[GGA-PBEsol] Ag2AuBr3 (P-3m1): unit-cell volume (Z = 1) = 136.6 Å³